BaPdF4 (Cmc21) by r2SCAN+rVV10 => magnetic moment 0.00 μB/formula unit